Q: What does hybrid DFT (HSE06) give for the beryllium aluminum vanadium oxide Be$_2$AlVO$_6$ [P-1] (temperature: 300, grain: 20)?
A: The κ$_L$ along the highest-κ$_L$ direction (BTE, HSE06, 300 K) is 17.45 W/m·K, the Tr(κ$_L$)/3 of the isotope-pure crystal at 300 K from the phonon Boltzmann equation with HSE06 is 14.10 W/m·K, the proportion of heat-carrying phonon scattering due to 4-phonon interactions at 300 K (Peierls-Boltzmann equation, HSE06 hybrid functional) is 3.1 %, the phonon MFP at 50% of cumulative κ$_L$ at 300 K from the HSE06 Boltzmann transport equation is 53.0 nm, the lattice thermal conductivity κ$_a$ at 300 K (Boltzmann transport, HSE06 hybrid functional) is 14.18 W/m·K and the HSE06 phonon thermal conductivity in the b direction at 300 K from Boltzmann transport theory is 17.44 W/m·K.

Q: What does hybrid DFT (HSE06) give for the strontium scandium oxide Sr$_2$Sc$_2$O$_5$ [Pbam] (temperature: 300)?
A: The κ$_L$ along the highest-κ$_L$ direction (BTE, HSE06, 300 K) is 2.65 W/m·K, the Tr(κ$_L$)/3 of the isotope-pure crystal at 300 K from the phonon Boltzmann equation with HSE06 is 2.55 W/m·K, the proportion of heat-carrying phonon scattering due to 4-phonon interactions at 300 K (Peierls-Boltzmann equation, HSE06 hybrid functional) is 11.5 %, the phonon MFP at 50% of cumulative κ$_L$ at 300 K from the HSE06 Boltzmann transport equation is 4.8 nm, the lattice thermal conductivity κ$_a$ at 300 K (Boltzmann transport, HSE06 hybrid functional) is 2.65 W/m·K and the HSE06 phonon thermal conductivity in the b direction at 300 K from Boltzmann transport theory is 2.35 W/m·K.

Q: What does hybrid DFT (HSE06) give for zircon-type ZrSiO$_4$ (temperature: 300)?
A: The κ$_L$ along the highest-κ$_L$ direction (BTE, HSE06, 300 K) is 23.69 W/m·K, the Tr(κ$_L$)/3 of the isotope-pure crystal at 300 K from the phonon Boltzmann equation with HSE06 is 21.25 W/m·K, the proportion of heat-carrying phonon scattering due to 4-phonon interactions at 300 K (Peierls-Boltzmann equation, HSE06 hybrid functional) is 4.0 %, the phonon MFP at 50% of cumulative κ$_L$ at 300 K from the HSE06 Boltzmann transport equation is 50.4 nm, the lattice thermal conductivity κ$_a$ at 300 K (Boltzmann transport, HSE06 hybrid functional) is 19.43 W/m·K and the HSE06 phonon thermal conductivity in the b direction at 300 K from Boltzmann transport theory is 19.43 W/m·K.
Experiment gives ZrSiO4 (I41/amd) a thermal conductivity of 0.0401 W/(cm K), or 4.01 W/(m K) (zircon, single crystal, in the basal plane, 318.7 K, natural crystal with some impurity).

Task: estimate the hybrid DFT (HSE06) result for Gd2Si2O7 [P-1] (remark: without scattering by spins).
Answer: κ$_L$ along the highest-κ$_L$ direction (BTE, HSE06, 300 K) 1.84 W/m·K

Task: estimate the hybrid DFT (HSE06) result for SiPN$_3$ [P2$_1$].
Answer: κ$_L$ along the highest-κ$_L$ direction (BTE, HSE06, 300 K) 119.29 W/m·K and increase in lattice thermal conductivity on isotopic purification at 300 K (HSE06) 0.8 %

Task: estimate the hybrid DFT (HSE06) result for the calcium tantalum nitride Ca$_3$TaN$_3$ [Cmcm].
Answer: κ$_L$ along the highest-κ$_L$ direction (BTE, HSE06, 300 K) 6.36 W/m·K